K3Zn2F7 (I4/mmm); hybrid DFT (HSE06); electronic dielectric constant 2.09; refractive index n 1.45; birefringence Δn 0.005; normal-incidence reflectance below the band gap 0.033; electronic polarizability αe 11.0 Å³ per formula unit
LiHoO2 (No. 14); hybrid DFT (HSE06); electronic dielectric constant 3.31; refractive index n 1.82; birefringence Δn 0.026; normal-incidence reflectance below the band gap 0.084; electronic polarizability αe 5.27 Å³ per formula unit